- Sn6SSe3Te2 in Pmm2: SevenNet-0 (machine-learned potential) lowest optical phonon at the zone centre (negative if imaginary) -100.5 cm⁻¹
- ZnCu₂Sc₃ in P4/mmm, tetragonal, -1% axial strain in the [110] direction: DFT-HSE06 lowest optical phonon at the zone centre (negative if imaginary) 103.1 cm⁻¹
- NiCaSr in P2₁/m, monoclinic: r2SCAN+rVV10 field gradient Vzz (Sr) -4.35 ×10²¹ V/m², field gradient's asymmetry (Sr) 0.25, quadrupole coupling size (Sr) 32.1 MHz, highest NQR line (Sr) 5.32 MHz, field gradient Vzz (Ca) 2.38 ×10²¹ V/m², field gradient's asymmetry (Ca) 0.89
- RhFeGe₂ in Pmc2₁, orthorhombic: r2SCAN + spin-orbit coupling magnetic anisotropy constant 0.74 MJ/m³, magnetic anisotropy energy 0.27 meV per magnetic atom
- BaCl₂·H₂O in Pnma, orthorhombic, vacant oxygen site (VO), growth conditions most conducive to defect formation: r2SCAN with HSE06 band edges (remark: further charges may be stable) formation energy with Fermi level in mid gap 1.70 eV
- Pd6Pt5In in Cmmm: DFT-r2SCAN colour CIELAB (L*) 87, colour CIELAB (a*) 1, colour CIELAB (b*) 5, colour CIELAB (C*) 5
- ordered Ba₀.₅Ca₀.₅SO₄ in P-3m1, trigonal, valence-band holes: r2SCAN + spin-orbit coupling Seebeck coefficient at 900 K (doping 1e+18 per cm³) 818 μV/K, Seebeck coefficient at 900 K (doping 1e+19 per cm³) 620 μV/K, Seebeck coefficient at 900 K (doping 1e+20 per cm³) 422 μV/K, Seebeck coefficient at 900 K (doping 1e+21 per cm³) 230 μV/K
- CoAgKCl₆ in C2, monoclinic: r2SCAN+U+rVV10 nearest neighbours (Co–Cl) 2.43 Å, nearest neighbours (Ag–Cl) 2.49 Å, nearest neighbours (K–Cl) 3.07 Å